Simulation summary

defect chalcopyrite CdAl2S4 in I-4
functional: PET-OMAD-S (machine-learned potential)
shear modulus (Hill average): 22.74 GPa
Young's modulus (Hill average): 57.50 GPa
elastic constant C11: 61.47 GPa
elastic constant C12: 28.10 GPa
elastic constant C13: 32.67 GPa
elastic constant C33: 55.70 GPa

Ag2Li2Ta3NbO12 in R3, #146
functional: HSE06@PBE
calculated band gap: 4.08 eV

BaB2O4 in P2_1/c, #14
functional: r²SCAN+rVV10
bulk modulus: 113 GPa
observed: BaB2O4 (phase not stated): bulk modulus = 60.6 GPa

Ba2RhI2 in R-3m, #166
functional: vdW-DF3-opt2
exfoliation energy: 13.5 meV/Å²